1. double perovskite Ba2EuSbO6: HSE06+D3 spin moment of europium 5.85 μ_B